## ZnHg$_2$S$_2$Se [Cmc2$_1$]
Stillinger-Weber (force field) results
min. optical phonon freq. at Γ (imag. as negative): 59.28 cm-1

## SrCaMnO$_4$ [I4mm]
r2SCAN+U results
magnetization M: 0.00 μ_B/atom

## TbCl2F [C2/c]
HSE results
optical dielectric constant: 3.17
refractive index n: 1.78
Δn: 0.071
below-gap reflectance: 0.079
α$_e$: 8.31 Å³ per formula unit

## Bi$_6$TeO$_{12}$ [R$\bar{3}$], for T = 300 K
r2SCAN+rVV10 results
Λ$_{median}$ of heat-carrying phonons: 23 nm
median v$_g$ (heat carriers): 2.0 km s⁻¹
median lifetime of heat-carrying phonons: 9.9 ps

## Ir6Pt [C2/m]
HSE results
Debye temperature from elastic wave velocities: 433.6 K

## Mn$_6$Ge$_5$ [C2/m]
r²SCAN results
average QTAIM charge of Mn: 0.48 e
average QTAIM charge of Ge: -0.58 e

## Ca3Au4Bi [R-3m]
r²SCAN results
Fermi-level density of states: 0.39 per eV per atom

## Sr$_8$Bi$_5$I [I$\bar{4}$]
r2SCAN+rVV10 results
pressure derivative of the band gap: 89.2 meV/GPa
theoretical bandgap volume deformation potential α$_V$: -2.75 eV
theoretical slope of the minimum direct gap vs. ln(V/V$_0$): -2.75 eV
hydrostatic bulk modulus: 30.9 GPa

## Mo2W3C5 [Amm2]
AM05 results
remark: doubtful: it includes the strain energy of another functional's geometry
formation energy per atom: -0.22 eV atom⁻¹

## largely disordered Ag$_3$Tl/a-HfO$_2$
r²SCAN results
remark: a learned potential made the glass
separated-electrode WF: 3.993 eV
work per unit area to separate the interface without relaxation: 0.495 J/m²

## Ni$_4$Cu [Immm]
r²SCAN results
formation energy per atom: 0.04 eV atom⁻¹

## Gd4Zr3O12 [P-1]
r²SCAN results
electron effective mass at 20° from the normal to the ac plane: 1.4 m₀
electron effective mass at 23° from the c axis: 2.0 m₀
effective mass of electrons at an angle of 16° to the normal of the (100) plane: 8.4 m₀

## hcp Zn [P6$_3$/mmc]
AM05 results
elastic constant C$_{66}$: 77.5 GPa
experimental value: C66 = 63 GPa (single crystal)

## Rb$_2$CuPS$_4$ [Fddd]
HSE results
theoretical smallest direct gap: 2.87 eV
theoretical E$_{gap}$ with SO coupling: 2.82 eV

## MoNi$_5$ [F$\bar{4}$3m], substitutional vanadium on the molybdenum site, with 12.5% vanadium
r²SCAN results
a-axis lattice constant: 6.464 Å
mean distance between the dopant and its 16 nearest neighbours: 2.704 Å
relative change in mean atomic volume: -0.261 %

## WMo$_3$Te$_4$S$_4$ [P$\bar{6}$m2], for T = 600 K
r2SCAN+rVV10 results
median phonon group velocity (heat-carrying modes, κ$_{max}$ direction): 2.3 km s⁻¹
median lifetime of phonons carrying heat along the best-conducting direction: 20 ps

## Mg$_7$Zr [I4/mmm]
r²SCAN results
average QTAIM charge of Mg: 0.48 e
average QTAIM charge of Zr: -3.35 e

## V$_3$Mo$_3$Ru [P2$_1$/m]
r²SCAN results
L*: 82
a* coordinate in CIELAB color space: 1
colour coordinate b*: 2
C*$_{ab}$: 2

## BaPbBr2F2 [P4mm]
HSE results
theoretical smallest direct gap: 4.39 eV
theoretical E$_{gap}$ with SO coupling: 3.81 eV
theoretical direct band gap with SOC: 3.90 eV

## CoScTe [F$\bar{4}$3m]
r²SCAN results
theoretical smallest direct gap: 1.40 eV
theoretical E$_{gap}$ with SO coupling: 1.02 eV

## Cr2Se2S [Pbcn], couplings: orders-hse06, transition: Curie, tesla: 5
classical Monte Carlo in a field (on HSE06's couplings and r2SCAN+rVV10's moments) results
peak specific magnetic entropy change (ΔB = 5 T): 4.6 J/(kg K)
peak magnitude of ΔS$_M$ per unit volume for μ₀ΔH = 5 T: 25 mJ/(cm³ K)

## CaLaAlSn [Amm2]
AM05 results
DOS within ~0.2 eV of E$_F$: 0.606 states/eV per atom
average electron speed at the Fermi level: 2.956 10⁵ m/s

## AsO$_2$ [Pnma], conduction electrons
r2SCAN+SOC results
thermopower at 600 K for a doping level of 1e+18 cm⁻³: -671 uV/K
thermopower at 600 K for a doping level of 1e+19 cm⁻³: -473 uV/K
thermopower at 600 K for a doping level of 1e+20 cm⁻³: -277 uV/K
thermopower at 600 K for a doping level of 1e+21 cm⁻³: -102 uV/K

## Y$_6$Bi$_3$TeSe$_2$ [C2/m]
GGA-PBEsol results
DOS within ~0.4 eV of E$_F$: 0.423 states/eV per atom
G$_{Hill}$: 37.70 GPa
polycrystalline Young's modulus (Hill): 95.46 GPa
ν (Hill average): 0.266
aggregate compressional wave velocity V$_P$: 4.029 km s⁻¹
speed of sound (shear waves, polycrystal): 2.274 km s⁻¹

## Y$_2$Hf$_3$N$_4$(10$\bar{1}$2) [P$\bar{3}$m1]
r²SCAN results
work function φ: 2.76 eV

## LaSbSe [Pnma]
r2SCAN+rVV10 results
magnetization M: 0.00 μ_B/atom

## Bi$_2$O$_2$ICl [P4mm]
r2SCAN shifted to the HSE06 gap+SOC results
theoretical absorption onset relative to the band gap: 0.62 eV
photon energy at which the direct absorption coefficient reaches 10 μm⁻¹: 3.05 eV
direct-transition absorption coefficient α(589 nm): 0.00 per μm
theoretical maximum power conversion efficiency of a 0.5 μm thick solar cell from direct absorption: 9.6 %

## Ag$_2$InGaO$_4$ [P$\bar{3}$m1]
HSE results
theoretical band gap: 1.75 eV

## La$_2$Rh$_3$Au$_4$ [Fmmm]
r²SCAN results
worst-axis resistivity scaling figure of merit ρ$_0$ × λ: 23.1 ×10⁻¹⁶ Ω m²
current spin polarization: 21 %

## PbGe$_4$SiN$_8$ [I$\bar{4}$], +1.6% strain along the [001] axis, no transverse cell relaxation
HSE results
average nearest-neighbor distance: 1.823 Å
shortest Ge nearest-neighbour distance: 1.806 Å
longest Ge bond length in the first coordination shell: 1.919 Å

## tetragonal HfNbO4 [I4_1md]
r²SCAN results
vibrational free energy at 50 K: 61 meV/atom
vibrational free energy at 100 K: 60 meV/atom
vibrational free energy at 200 K: 49 meV/atom
vibrational free energy at 298 K: 31 meV/atom
vibrational free energy at 600 K: -61 meV/atom
vibrational free energy at 1000 K: -239 meV/atom

## Fe$_3$Pt [R$\bar{3}$m]
r²SCAN results
PDOS(E$_F$) of iron 3d orbitals per eV per atom of Fe: 0.43
PDOS(E$_F$) of platinum 5d orbitals per eV per atom of Pt: 0.30